{"compound": "Mo1 Se3", "space_group": "P6322", "method": "PBEsol+DMFT", "electronic heat capacity coefficient γ [mJ/(mol K²)]": 5.336}
{"compound": "Co1 Ni2 Ru1", "space_group": "Imm2", "system": "-0.75% strain applied along the [001] axis", "method": "PBEsol+DMFT", "electronic heat capacity coefficient γ [mJ/(mol K²)]": 28.664}
{"compound": "Fe4Al3Ge", "space_group": "P4/mmm", "method": "PBEsol+DMFT", "electronic heat capacity coefficient γ [mJ/(mol K²)]": 37.112}
{"compound": "Co1 Ni1 Si2 Ti2", "space_group": "R3m", "method": "PBEsol+DMFT", "electronic heat capacity coefficient γ [mJ/(mol K²)]": 12.096}
{"compound": "TiFeP", "space_group": "Pnma", "system": "(001) surface, 6.7 Å film", "method": "PBEsol+DMFT", "electronic heat capacity coefficient γ [mJ/(mol K²)]": 28.848}
{"compound": "Pd1 Rh2 Zn3", "space_group": "P4/mmm", "system": "-0.5% biaxial strain parallel to (100)", "method": "PBEsol+DMFT", "electronic heat capacity coefficient γ [mJ/(mol K²)]": 5.718}
{"compound": "Ti2PSn", "space_group": "P63/mmc", "method": "PBEsol+DMFT", "electronic heat capacity coefficient γ [mJ/(mol K²)]": 12.216}
{"compound": "Co1 Ta1", "space_group": "P63/mmc", "method": "PBEsol+DMFT", "electronic heat capacity coefficient γ [mJ/(mol K²)]": 6.724}